Computed values

r2SCAN+rVV10 predicts that orthorhombic BPS<sub>4</sub> (space group P222, #16) has a shear modulus of 10.2 GPa, an E of 26.4 GPa, a ν of 0.29, a crystallographic density D<sub>x</sub> of 2.22 g/cm^3, a B of 14.2 GPa and a Ranganathan–Ostoja-Starzewski anisotropy index of 37. Experimentally, BPS4 (α, orthorhombic, I222) has a density of 2.12 g/cm³ (calculated from measured lattice parameters, X-ray).

DFT-r2SCAN predicts that orthorhombic YMgNi<sub>10</sub> (space group Pmmm, #47) has an E<sub>form</sub> of -0.13 eV per atom.